Calculated properties

| Compound | Space group | Method | Mean ε2 of the transitions between bands from 800 to 2500 nm | Mean absorption of a small sphere in water from 700 to 1350 nm [μm² per μm³] | Mean absorption of a small sphere in water from 400 to 700 nm [μm² per μm³] |
|---|---|---|---|---|---|
| LuCu6In6 | Immm, No. 71 | r²SCAN | 42.3 | 4.5 | 11.3 |